Q: What does r2SCAN+D4 give for LaBiOS$_{2}$ (C2/m)?
A: The unit cell volume (20 atoms) is 457.6 Å³ and the volume per atom is 22.88 Å³.

Q: What does HISS give for ZnHfBi (P4/nmm)?
A: The unit cell volume (6 atoms) is 133.7 Å³ and the volume per atom is 22.28 Å³.

Q: What does GFN1-xTB (tight binding) give for ordered PbTe$_{0.5}$Se$_{0.5}$ (Pmmm)?
A: The unit cell volume is 337.0 Å³, the number of atoms in the cell is 12 and the volume per atom is 28.08 Å³.

Task: estimate the r2SCAN+D3(BJ) result for Ca$_{2}$Cu$_{2}$SbAs (P$\bar{6}$m2).
Answer: cell volume V 126.5 Å³ and number of formula units Z 1